Calculated properties

Task: estimate the r2SCAN+rVV10 result for PuCa3Cs4Cl12 [Im-3m, #229].
Answer: calculated energy gap including spin-orbit interaction 0.24 eV

Task: estimate the HSE06 result for C(O)-Li(i) in monoclinic HfO2.
Answer: metastable (4+/3+) thermodynamic transition level above the valence band edge 2.60 eV, metastable (4+/3+) thermodynamic transition level below the conduction band edge 3.08 eV, metastable (3+/2+) thermodynamic transition level above the valence band edge 2.63 eV, metastable (3+/2+) thermodynamic transition level below the conduction band edge 3.06 eV, metastable (2+/+) thermodynamic transition level above the valence band edge 2.57 eV and metastable (2+/+) thermodynamic transition level below the conduction band edge 3.12 eV